crystal  space group  functional  result
La2TiRuO6  P4/mmm  r²SCAN  unit cell volume (Z = 1) 123.1 Å³
CsGeBiI6  P312  r²SCAN  unit cell volume (9 atoms) 463.8 Å³
GaAsSe3  Cmc2_1  rev-vdW-DF2  volume of the conventional unit cell 496.0 Å³; number of formula units Z 4
rubidium fluoride  P6_3/mmc  LDA  unit cell volume 96.35 Å³; number of atoms in the cell 4; volume per atom 24.09 Å³
Mg3ZnS4  R-3m  PET-OMAD-S (machine-learned potential)  unit-cell volume (hexagonal axes) 407.1 Å³; number of formula units Z 3
SbGaS3  R3m  r2SCAN+rVV10  cell volume V (hexagonal axes, Z = 3) 322.4 Å³
MgCd3Zn2S6  P3m1  PBEsol  unit cell volume 270.3 Å³; number of formula units Z 1; volume per atom 22.52 Å³
Cs2PdF3Cl  Amm2  HSE06  unit cell volume 381.1 Å³; number of atoms in the cell 14
Hg3CdO4  I-42m  r²SCAN  unit cell volume 279.4 Å³; number of atoms in the cell 16
zirconium monotelluride  Fm-3m  rMS-RPBEl  unit cell volume 199.6 Å³; number of atoms in the cell 8
Zn2STe  P3m1  PET-MAD-S 1.6+D3(BJ) (machine-learned potential)  cell volume V 94.13 Å³; number of formula units Z 1
LaFeGe  P4/nmm  PBEsol  unit-cell volume 118.9 Å³; number of atoms in the cell 6
CdHgTe2  P-4m2  PW91  unit cell volume 144.7 Å³; number of formula units Z 1
zinc-blende boron nitride  -  PBE  volume of the unit cell 47.60 Å³; number of formula units Z 4; volume per atom 5.950 Å³
LaHfAs2  R-3m  PBEsol  volume of the unit cell (hexagonal axes, 12 atoms) 278.4 Å³
K4CdBi2  R-3m  PET-OMAD-S (machine-learned potential)  unit cell volume (hexagonal axes) 959.0 Å³; number of formula units Z 3